Computed values

| compound | space group | system | method | remark | result |
|---|---|---|---|---|---|
| hexagonal WN (0001) on top of tetragonal TaRu (101) | - | - | r2SCAN+rVV10 | - | interfacial work of separation 5.99 J m⁻²; shortest interfacial contact distance 2.45 Å; work function of WN minus that of TaRu 0.656 eV |
| WSeS on MoTe2 | - | - | r2SCAN+rVV10 with HSE06 band edges | this method failed a lab check: barrier for holes | hole barrier from MoTe2 into WSeS 0.782 eV |
| Y9LaSi8 | P2_1 | - | DFT-r2SCAN | - | 5d-projected local density of states at the Fermi level per eV per lanthanum atom 0.94; 4f-projected local density of states at the Fermi level per eV per lanthanum atom 0.088; 4d-projected local density of states at the Fermi level per eV per yttrium atom 0.97; 3p-projected local density of states at the Fermi level per eV per silicon atom 0.20 |
| Rh2NiF11 | Iba2 | - | r2SCAN+U+rVV10 | - | ⟨q_Bader⟩(Ni) 1.56 e; ⟨q_Bader⟩(Rh) 2.14 e; ⟨q_Bader⟩(F) -0.53 e |
| Zn2NI | Pnma | - | DFT-r2SCAN | - | bandgap pressure coefficient αP 67.3 meV/GPa; calculated ∂Eg/∂(ln V) -4.18 eV; calculated dE_g^dir/d ln V -3.91 eV; bulk modulus (K) 62.1 GPa |
| Al2Y6C | Fm-3m | - | DFT-r2SCAN | - | ΔHf -0.4 eV/atom |
| ScKSiS4 | P2_1 | - | DFT-r2SCAN | - | atomic volume 23 Å3/atom |
| Ni7CaO12 | Im-3 | - | r2SCAN+U | - | imaginary part of the dielectric constant due to interband transitions at 0.5 eV 16; imaginary part of the dielectric constant due to interband transitions at 0.75 eV 14; imaginary part of the dielectric constant due to interband transitions at 1 eV 15; imaginary part of the dielectric constant due to interband transitions at 1.25 eV 11; imaginary part of the dielectric constant due to interband transitions at 1.5 eV 8.2; imaginary part of the dielectric constant due to interband transitions at 2 eV 7.0 |
| InYSe3 | R3m | - | r2SCAN+rVV10 | - | effective density of states at the valence band edge at 300 K 8.6e+19 cm^-3; energy separation between the two highest valence bands 0.00 eV |
| Cu2CdMg | I4/mmm | on the lattice of MgAgCu2 | DFT-r2SCAN | - | bulk resistivity at room temperature 5 uOhm cm |
| PdTa2Te5 | Cmcm | - | r2SCAN+rVV10 | - | 4d-projected local density of states at the Fermi level per eV per palladium atom 0.063; 5d-projected local density of states at the Fermi level per eV per tantalum atom 0.28; 5s-projected local density of states at the Fermi level per eV per tellurium atom 0.004; 5p-projected local density of states at the Fermi level per eV per tellurium atom 0.068 |
| Ca3Ti2O7 | Cmc21 | electrons | r2SCAN+SOC | - | thermoelectric power at 300 K and a carrier density of 1e+18 cm⁻³ -582 μV K⁻¹; thermoelectric power at 300 K and a carrier density of 1e+19 cm⁻³ -384 μV K⁻¹; thermoelectric power at 300 K and a carrier density of 1e+20 cm⁻³ -192 μV K⁻¹; thermoelectric power at 300 K and a carrier density of 1e+21 cm⁻³ -38 μV K⁻¹ |
| Hf4Ru7Si6 | Im-3m | - | DFT-r2SCAN | - | imaginary part of the dielectric constant due to interband transitions at 0.5 eV 43; imaginary part of the dielectric constant due to interband transitions at 0.75 eV 49; imaginary part of the dielectric constant due to interband transitions at 1 eV 21; imaginary part of the dielectric constant due to interband transitions at 1.25 eV 18; imaginary part of the dielectric constant due to interband transitions at 1.5 eV 16; imaginary part of the dielectric constant due to interband transitions at 2 eV 19 |
| Ga2(SeO3)3 | P63/m | at 300 K | DFT-r2SCAN | - | phonon frequency below which 50% of the heat is carried 41 cm^-1; phonon frequency below which 90% of the heat is carried 115 cm^-1 |
| hexagonal gallium nitride | - | C-on-Ga substitution adjacent to a P-on-N substitution | DFT-HSE06 | C_Ga–P_N(+1) can rearrange into a lower defect; C_Ga–P_N can rearrange into a lower defect | μ_spin(q = +1) 0 Bohr magnetons |
| C28H40N2 | P-1 | - | r2SCAN+SOC | - | valence-band spin splitting Δv 0.00 meV; linear-in-k valence-band spin-splitting parameter 0.00 eV Å; spin splitting ΔCB 0.00 meV; conduction band spin splitting parameter αc 0.00 eV Å |
| WV | Pm-3m | - | DFT-r2SCAN | - | ΔHf -0.1 eV/atom |
| BaAuO4 | P-1 | - | DFT-HSE06 | - | calculated direct gap Eg,dir 2.349 eV |
| InRh2Ti2 | P4/mbm | - | DFT-r2SCAN | - | imaginary part of the dielectric constant due to interband transitions at 3 eV 18; imaginary part of the dielectric constant due to interband transitions at 5 eV 12 |
| AlZn2 | Cmmm | - | PET-OMAD-S (machine-learned potential) | - | ΔHf 0.0 eV/atom |
| huangite CaAl6S4O28H12 | - | - | r2SCAN+rVV10 and r2SCAN | - | αe 2.54; polaronic binding energy of a conduction electron 188 meV; m*_pol (electron) 0.85 m_e; dimensionless Fröhlich hole–phonon coupling constant 8.20; averaged LO-phonon energy ELO 71 meV |
| CuMg4O5 | I4/mmm | - | DFT-r2SCAN | - | TMF 472 K; Curie–Weiss temperature 472 K; magnon band width 523 meV |
| Ta4N5 | I4/m | - | DFT-r2SCAN | - | ΔHf -1.3 eV/atom |
| CoTi3V2(PO4)6 | P1 | - | r2SCAN+U | - | ΔHf -2.6 eV/atom |
| La4ZnGa2 | R-3m | - | DFT-r2SCAN | - | electron occupation of the 4s subshell per gallium atom 1.2; centroid of the occupied Ga 4s PDOS (EF = 0) -5.79 eV; electron occupation of the 4p subshell per gallium atom 2.2; centroid of the occupied Ga 4p PDOS (EF = 0) -1.21 eV |
| Pt2SeS | P-4m2 | - | DFT-r2SCAN | - | electronic part of the relative permittivity at the r²SCAN level 13.52 |
| LaB3O6 | C2/c | holes | HSE06+SOC | - | (PF/τ)_max (300 K) 19 ×10¹⁰ W/(m K² s); (PF/τ)_max (600 K) 28 ×10¹⁰ W/(m K² s); (PF/τ)_max (900 K) 31 ×10¹⁰ W/(m K² s) |
| ZnPt3Ni2 | P4/mmm | - | DFT-r2SCAN | - | slope of ln(magnetic moment) vs. ln(volume) 1.00; bulk modulus (K) 217 GPa |
| HfInCuS4 | Imma | conduction electrons | r2SCAN+SOC | The undoped crystal's own electrons and holes change the coefficient by 10 μV/K or more up to 10¹⁸ per cm³ at 600 K and up to 10¹⁹ at 900 K, and the second set's often at heavier doping and lower temperature too. Those values hang on the gap, and on giving electrons and holes the same relaxation time. r2SCAN usually makes a gap too narrow. HSE06 gives these bands a gap of 1.29 eV | (PF/τ)_max (300 K) 3.3 ×10¹⁰ W/(m K² s); (PF/τ)_max (600 K) 11 ×10¹⁰ W/(m K² s); (PF/τ)_max (900 K) 20 ×10¹⁰ W/(m K² s) |
| Ca4P2ClI | R-3m | - | DFT-PBEsol | - | directionally averaged hole effective mass (harmonic mean) 0.665 m_e; VRH shear modulus G 23.11 GPa; Young's modulus (Voigt–Reuss–Hill average) 57.57 GPa; C11 77.93 GPa; C12 24.10 GPa |
| vanadium oxytrifluoride | P2_1/c | conduction electrons | r2SCAN+SOC | The electrons are so heavy that they may hop rather than move in bands, which the calculation assumes | (PF/τ)_max (300 K) 3.0 ×10¹⁰ W/(m K² s); (PF/τ)_max (600 K) 2.0 ×10¹⁰ W/(m K² s); (PF/τ)_max (900 K) 1.6 ×10¹⁰ W/(m K² s) |
| LaMnGa | P4/nmm | - | DFT-r2SCAN | - | ΔHf -0.5 eV/atom |